Simulation summary

[r²SCAN+rVV10] SrNpBr6 [R-3]: magnetic moment = 0.4 Bohr magnetons per atom
[PBEsol+U] CaMnSi2O6 [R-3], -3% uniaxial strain along [11-20]: magnetic moment = 0.5 Bohr magnetons per atom
[r²SCAN+rVV10] SrCa3Ni [P-1]: magnetic moment = 0.0 Bohr magnetons per atom
[N12] tetragonal MnPb2 [I4/mcm] (remark: not the ground state): magnetic moment = 0.9 Bohr magnetons per atom
[r²SCAN+rVV10] KTaMoSe4 [Pmm2]: magnetic moment = 0.0 Bohr magnetons per atom
[r²SCAN+rVV10] monoclinic Cu(BF4)2 [C2/m]: magnetic moment = 0.0 Bohr magnetons per atom
[r2SCAN meta-GGA] tetragonal NiCu5Zn4 [P4/mmm]: magnetic moment = 0.0 Bohr magnetons per atom
[r2SCAN meta-GGA] Li2SrTa2O7 [I4/mmm]: magnetic moment = 0.0 Bohr magnetons per atom
[r²SCAN+U+rVV10] RhBr3 [P63/mcm]: magnetic moment = 0.0 Bohr magnetons per atom
[r²SCAN+U] Mn3Fe2Ge3O12 garnet: magnetic moment = 0.2 Bohr magnetons per atom
[HSE06 hybrid DFT] cubic Cu4PdO8 [F-43m]: magnetic moment = 0.5 Bohr magnetons per atom
[r²SCAN+U+rVV10] CdI2-type VCl2 [P-3m1]: magnetic moment = 0.0 Bohr magnetons per atom